DFT results

VRuRhIr (Pmmm) was studied in r²SCAN, where its V_zz at the V nucleus equals -0.57 ×10²¹ V/m², its EFG asymmetry (V) equals 0.15, its size of the V NMR quadrupolar coupling C_Q equals 0.716 MHz, its maximum vanadium nuclear quadrupole resonance (NQR) frequency equals 0.153 MHz and its EFG asymmetry (Ru) equals 0.98.

Within HSE06 + SOC, free carriers (electrons) in strontium hafnate (Pnma) is found to have a 600 K Seebeck coefficient when doped to 1e+18 carriers per cubic centimeter of -604 μV K⁻¹, a 600 K Seebeck coefficient when doped to 1e+19 carriers per cubic centimeter of -408 μV K⁻¹, a 600 K Seebeck coefficient when doped to 1e+20 carriers per cubic centimeter of -223 μV K⁻¹ and a 600 K Seebeck coefficient when doped to 1e+21 carriers per cubic centimeter of -90 μV K⁻¹.